Simulation summary

At the HSE06 with spin–orbit coupling level, Al3BC (P63/mmc) shows an intrinsic σ/τ at 600 K of 0.00066 ×10¹⁸ per Ω m s and an intrinsic σ/τ at 900 K of 0.030 ×10¹⁸ per Ω m s.
According to r²SCAN, BaGd$_2$PdO$_5$ (1 0 1) (P4/mbm) (outermost layer Gd, subsurface 2 O) has a surface energy of 1.3 J m⁻².
According to r²SCAN, MgCuAl (Fmmm) has a V/N of 16 Å^3/atom.
At the r²SCAN level, Sm2Pt3Ge5 (Ibam) shows a bare Drude plasma energy of 3.07 eV, a lowest unscreened intraband plasma energy over electric-field directions of 2.23 eV, an energy of the lowest plasmon mode of 16.46 eV, a fraction of incident sunlight absorbed by an opaque specimen of 44 %, a visible light transmittance of a 10 nm film of 25 % and a width of the hyperbolic region of 0.00 eV.
According to rVV10, CaCu$_2$Sb$_2$O$_4$Se$_2$ (P-1) has a DOS within ~0.4 eV of E$_F$ of 0.436 states/eV per atom.
According to r²SCAN, KRh$_2$O$_4$ (Pm) has a rhodium 4d density of states at the Fermi energy per eV per rhodium atom of 0.94 and an oxygen 2p density of states at the Fermi energy per eV per oxygen atom of 0.29.
At the r²SCAN level, V3Cu2 (I4/mmm) shows an interband contribution to ε$_2$ at 0.5 eV of 66, an interband contribution to ε$_2$ at 0.75 eV of 40, an interband contribution to ε$_2$ at 1 eV of 43, an interband contribution to ε$_2$ at 1.25 eV of 42, an interband contribution to ε$_2$ at 1.5 eV of 33 and an interband contribution to ε$_2$ at 2 eV of 29.
According to r2SCAN+D3(BJ)-ATM, BaHfSb$_2$O$_8$ (C2/m) has a lowest optical phonon frequency at Γ (imaginary shown as negative) of -27.68 cm-1, an average high-frequency dielectric constant of 3.369 and a mean long-wavelength refractive index of 1.835.
According to r2SCAN with spin–orbit coupling, conduction-band electrons in orthorhombic germanium(IV) sulfide has a peak thermoelectric power factor per relaxation time at 300 K of 9.7 ×10¹⁰ W/(m K² s), a peak thermoelectric power factor per relaxation time at 600 K of 20 ×10¹⁰ W/(m K² s) and a peak thermoelectric power factor per relaxation time at 900 K of 30 ×10¹⁰ W/(m K² s).
At the r²SCAN level, Y$_2$ZnS$_4$ (Pnma) shows a closest Zn–S contact distance of 2.28 Å and a closest Y–S contact distance of 2.72 Å.
According to r2SCAN+rVV10, NiHfTe$_2$ (Cmce) has a reflection dip wavelength λ$_{dip}$ of 480 nm and a minimum reflectance of the dip of 33 %.
According to r2SCAN with HSE06 band edges, a Si interstitial ($\mathrm{Si_{i}}$) in X1-lanthanum oxyorthosilicate (remark: further charges may be stable) has an emission FWHM at 300 K for hole capture in charge state 0 of 0.60 eV.
At the r²SCAN level, Na$_2$MgUS$_4$ (P2/m) shows a net spin moment of 0.2 μB per atom.
According to r²SCAN, Na$_6$CoS$_4$ (P6$_3$mc) has a Na root mean square displacement (1D RMSD) at 0 K of 0.073 Å, a Co root mean square displacement (1D RMSD) at 0 K of 0.047 Å and a S root mean square displacement (1D RMSD) at 0 K of 0.058 Å.
At the r²SCAN level, the (100) surface of Sc2FeRh5B2 (P4/mbm) (ending in B over Rh) shows a WF of 4.9 eV.
According to HSE, C17H13N3O2S (P-1) has a computed bandgap energy of 3.3 eV.
At the r²SCAN level, Mg5Ru (C2/m) shows a C$_{46}$ of -2.7 GPa.
According to r²SCAN, CaCoC (P-1) has a ΔH$_f$ of -0.1 eV per atom.
According to HSE, K$_2$MoO$_3$S (0 0 1) (C2/m) (outermost layer S, subsurface O, from the bulk band edges) has an E$_{vac}$ − E$_{VBM}$ of 7.0 eV.
According to r²SCAN, Cu$_3$Ag (C2/c) has a 450 nm reflectance of 56 %, a 550 nm reflectance of 67 %, a 633 nm reflectance of 76 % and a 650 nm reflectance of 79 %.
At the r2SCAN+rVV10 level, Ag$_2$In$_2$Te$_3$Se (C2) shows a zz component of the Ag electric-field-gradient tensor in its principal axis system of 1.72 ×10²¹ V/m², a silver electric field gradient (EFG) asymmetry parameter of 0.91, a zz component of the In electric-field-gradient tensor in its principal axis system of 0.71 ×10²¹ V/m², an indium electric field gradient (EFG) asymmetry parameter of 0.81, an In quadrupolar coupling constant C$_Q$ (absolute value) of 13.2 MHz and a position of the highest-frequency peak in the indium NQR spectrum of 2.08 MHz.
At the MACE-MPA-0 (machine-learned potential) level, AuCu$_7$ (Fm-3m) shows a V/N of 13 Å^3/atom.
At the r2SCAN+rVV10 level, Pd$_{20}$Te$_7$(01-12) [R-3]/InSb(110) [F-43m] shows a minimum interfacial distance of 2.55 Å and an interfacial dipole shift of 0.14 eV.
According to r²SCAN, Zr$_3$P (0 0 1) (P4$_2$/n) (outermost layer Zr (out of ZrP), subsurface P (out of ZrP), Zr, Zr, Zr, Zr, ZrP, ZrP and Zr) has an outward relaxation of surface Zr atoms relative to the slab center of -0.28 Å.
At the HSE level, a complex of a F substitutional on O and a Hf monovacancy (FO–VHf) in HZO (Pc) (alloy in an ordered configuration) (remark: the host may rearrange around F_O–v_Hf(0); F_O–v_Hf can rearrange into a lower defect; v_Hf(0) can rearrange into a lower defect; the host may rearrange around v_Hf(0); v_Hf can rearrange into a lower defect) shows a binding energy (neutral defects, positive = bound) of 4.63 eV.
According to r2SCAN with HSE06 band edges, a Sb monovacancy (VSb) in Ba$_2$LaSbO$_6$ (R-3) (remark: further charges may be stable) has an unpaired electron number in the q = +3 state of 2, an unpaired electron number in the q = +2 state of 1, an unpaired electron number in the q = +1 state of 0.00, an unpaired electron number in the q = -1 state of 0.00, an unpaired electron number in the q = -3 state of 0.00 and an unpaired electron number in the q = -5 state of 0.00.
At the HSE level, CoSF (0 0 1) (P2/m) (outermost layer S, subsurface Co, from the bulk band edges) shows a CBM depth below vacuum of 3.7 eV.
At the r2SCAN+rVV10 level, La$_4$Bi$_2$AsS (Imma) shows a S quadrupolar coupling constant C$_Q$ (absolute value) of 1.84 MHz and a position of the highest-frequency peak in the sulfur NQR spectrum of 0.920 MHz.
According to HSE, BiGaO4 (P2/c) has a net spin moment of 0.0 μB per atom.
At the the RPA on the bulk modulus (on r2SCAN's orbitals) level, Cu2ZrSn (Fm-3m) shows a random phase approximation (RPA) bulk modulus B of 129.7 GPa.
According to r2SCAN+U, Mg2SnVO6 (P1) has an effective density of states in the valence band at 300 K of 7.5e+20 cm⁻³, an energy separation to the next valence band of the same spin of 1.43 eV and a magnitude of the VBM offset between spin channels of 1.47 eV.
At the r²SCAN level, La$_2$Ni$_4$Sb$_2$CN (C2/m) (under uniaxial strain of +1.5% in the [010] direction) shows a unit-cell parameter a of 12.00 Å, a b of 4.020 Å, a lattice parameter c of 6.922 Å, a volumetric mass density of 7.782 g/cm3, an average nearest-neighbour interatomic distance of 2.134 Å and a shortest N–neighbor distance in the first coordination shell of 1.889 Å.